DFT results

r²SCAN gives Si₂CSn (space group Cm) a volume of the conventional unit cell (Z = 6) of 415.3 Å³.
r²SCAN predicts that Ti₃Te₄ (space group C2/m) has a volume of the conventional unit cell of 340.8 Å³ and a number of atoms in the cell of 14.
GGA-PBEsol gives Li₅PSe (space group P4/mmm) a volume of the conventional unit cell of 104.1 Å³ and a number of formula units Z of 1.
optB88-vdW predicts that ZrTi3O8 (space group C2/m) has a volume of the conventional unit cell (24 atoms) of 269.0 Å³ and a volume per atom of 11.21 Å³.
SCAN predicts that RuNi2Si6 (space group P-3m1) has a volume of the conventional unit cell of 121.5 Å³ and a number of atoms in the cell of 9.
r²SCAN gives ZrHfSr₂O₆ (space group P2₁/c) a volume of the conventional unit cell of 275.4 Å³, a number of formula units Z of 2 and a volume per atom of 13.77 Å³.
r²SCANh gives xenotime ytterbium phosphate a volume of the conventional unit cell of 276.7 Å³ and a number of atoms in the cell of 24.
PET-OMAD-S (machine-learned potential) predicts that La3Au3Bi2SbH3 (space group R3) has a volume of the conventional unit cell (hexagonal axes, Z = 3) of 753.9 Å³.
GGA-PBEsol predicts that SnAg₅ (space group C2/m) has a volume of the conventional unit cell (12 atoms) of 211.3 Å³.
r²SCAN gives AcCo2Ge2 (space group I4/mmm) a volume of the conventional unit cell (Z = 2) of 185.7 Å³ and a volume per atom of 18.57 Å³.
AM05 predicts that Pb₃Mg₂ (space group R3̄m) has a volume of the conventional unit cell (hexagonal axes, Z = 3) of 410.1 Å³ and a volume per atom of 27.34 Å³.
MACE-MPA-0 (machine-learned potential) gives ZnCdGe₂O₆ (space group R3) a volume of the conventional unit cell (hexagonal axes, 30 atoms) of 334.2 Å³.